YMgPdZn (F-43m) by DFT-r2SCAN -> ħω_p (intraband, unscreened) 5.79 eV, lowest plasmon excitation energy 2.49 eV, extent of the optically clear region above the plasmon energy 0.00 eV, −ε′/ε″ (633 nm) 1.4, solar energy absorption of an opaque layer 32 %, daylight transmission at 10 nm thickness 62 %
MoPd (Pmma) by DFT-r2SCAN -> ħω_p (intraband, unscreened) 5.45 eV, minimum unscreened plasma energy over polarizations 3.80 eV, lowest plasmon excitation energy 10.48 eV, solar energy absorption of an opaque layer 35 %, daylight transmission at 10 nm thickness 13 %, hyperbolic window width 0.00 eV
In5Ga5Bi (P-6m2) by DFT-r2SCAN -> ħω_p (intraband, unscreened) 6.19 eV, minimum unscreened plasma energy over polarizations 5.01 eV, lowest plasmon excitation energy 12.14 eV, −ε′/ε″ (633 nm) 1.2, solar energy absorption of an opaque layer 18 %, daylight transmission at 10 nm thickness 11 %
Mg8PdSn2 (Immm) by DFT-r2SCAN -> ħω_p (intraband, unscreened) 4.38 eV, minimum unscreened plasma energy over polarizations 3.64 eV, lowest plasmon excitation energy 12.11 eV, −ε′/ε″ (633 nm) 0.29, solar energy absorption of an opaque layer 33 %, daylight transmission at 10 nm thickness 11 %
Ca2NiPt3Sb4 (P-4m2) by DFT-r2SCAN -> ħω_p (intraband, unscreened) 4.06 eV, minimum unscreened plasma energy over polarizations 3.53 eV, lowest plasmon excitation energy 14.57 eV, −ε′/ε″ (633 nm) 0.31, solar energy absorption of an opaque layer 43 %, daylight transmission at 10 nm thickness 43 %
Co3Rh2 (Immm) by DFT-r2SCAN -> ħω_p (intraband, unscreened) 6.15 eV, minimum unscreened plasma energy over polarizations 5.37 eV, −ε′/ε″ (633 nm) 0.34, solar energy absorption of an opaque layer 30 %, daylight transmission at 10 nm thickness 15 %, hyperbolic window width 0.00 eV
ScGa2Ge (P4/mmm) by DFT-r2SCAN -> ħω_p (intraband, unscreened) 7.19 eV, minimum unscreened plasma energy over polarizations 7.12 eV, lowest plasmon excitation energy 15.14 eV, −ε′/ε″ (633 nm) 0.43, solar energy absorption of an opaque layer 26 %, daylight transmission at 10 nm thickness 14 %
Bi2Cu2InO4Te2 (I4/mmm) by r2SCAN+rVV10 -> ħω_p (intraband, unscreened) 2.74 eV, minimum unscreened plasma energy over polarizations 0.50 eV, lowest plasmon excitation energy 11.71 eV, solar energy absorption of an opaque layer 69 %, daylight transmission at 10 nm thickness 68 %, hyperbolic window width 0.55 eV